DFT results

According to PET-MAD-S 1.6 (machine-learned potential), Ag3PoF (Pm-3m, cubic) has a cell volume V (Z = 1) of 104.1 Å³.
At the r²SCAN level, Cd3SbBr2Cl (Pm, monoclinic) shows a cell volume V of 263.0 Å³ and a number of atoms in the cell of 7.